r2SCAN+rVV10 predicts that Pm-3m HfRu(100) on Pm-3n Mo3Ge(100) has a work of separation of 4.72 J m-2, a shortest nearest-neighbour distance across the interface of 2.38 Å and a work function difference (film minus the substrate) of -0.14 eV. r²SCAN predicts that CsCl-type MgTl has a shear modulus G of 5 GPa and a Young's modulus of 14 GPa. SOGGA predicts that monoclinic LiZnIn (C2/m, monoclinic) has a density of states within about 0.2 eV of the Fermi energy of 0.224 states/eV per atom. r²SCAN gives gamma′-Fe₃NiN a partial DOS of Fe 3d states at EF per eV and Fe atom of 0.85, a partial DOS of Ni 3d states at EF per eV and Ni atom of 0.71 and a partial DOS of N 2p states at EF per eV and N atom of 0.11. r²SCAN predicts that tetragonal FeCoGe₄ (I4/mcm, tetragonal) has an imaginary dielectric function ε2 (interband only) at 3 eV of 23 and an imaginary dielectric function ε2 (interband only) at 5 eV of 15. HSE predicts that cubic Cs₄NaMn₃Br₁₂ (Im3̄m, cubic) has a theoretical single-spin-channel band gap of 4.63 eV. r2SCAN with HSE06 band edges gives a Se_O center in rutile tin(IV) oxide (P4₂/mnm, tetragonal) a number of unpaired electrons in the +4 charge state of 0.00, a number of unpaired electrons in the +2 charge state of 0.00, a number of unpaired electrons in the +1 charge state of 1 and a number of unpaired electrons in the 0 charge state of 0.00. optB88-vdW gives Ca substituting for Mg in MgLaY (I4mm) (1 in 9) a density of states within about 0.4 eV of the Fermi energy of 1.193 states/eV per atom. r²SCAN predicts that tetragonal ZrMnCuSi₂ (I4̄m2, tetragonal) has a Drude plasma energy ħΩ_p of 1.73 eV, a Fermi velocity vF (rms) of 2.38 ×10⁵ m/s, a product of electrical resistivity ρ and carrier mean free path λ of 44.1 ×10⁻¹⁶ Ω m², a minimum plasma energy ħω_p of 1.66 eV, an ωp,max of 1.88 eV and a resistivity × MFP along the best axis of 39.2 ×10⁻¹⁶ Ω m². r²SCAN gives a dilute Ca_V center in cubic vanadium(III) nitride (remark: with a chemical potential of -1.42 eV for the replaced atom) a solution energy relative to the elemental solute of -0.37 eV. r²SCAN gives cubic HfZr₃CN₃ (Pm3̄m, cubic) a Re εr at 633 nm wavelength of -9.6 and an ε″(633 nm) of 2.8. r²SCAN predicts that orthorhombic Hf₂ZrGa₃Al₆ (Fmmm, orthorhombic) (-0.8% biaxial strain in the (001) plane) has an atomic volume of 17 A^3/atom.